Calculations on Na2ScInS4 (P2/m) with r2SCAN shifted to the HSE06 gap yield a 589 nm index of refraction with vibration direction nearly normal to (001) of 2.35, a refractive index along the b axis at 589 nm of 2.58 and a refractive index at 589 nm for light polarized at 5° to a of 2.59.

Calculations on rhombohedral TlBa3IrO6 (R-3c, #167) with r2SCAN shifted to the HSE06 gap yield an ordinary index n_o at 589 nm (E ⊥ c) of 2.17 and a refractive index along the c axis at 589 nm of 2.00.